BeZn₂S₃ [P3m1] by DFT-PBEsol → cell volume V 105.3 Å³, number of formula units Z 1, volume per atom 17.56 Å³
ordered Cd₀.₅Zn₀.₅Se₀.₅S₀.₅ [R3m] by DFT-r2SCAN → unit-cell volume (hexagonal axes, 12 atoms) 287.2 Å³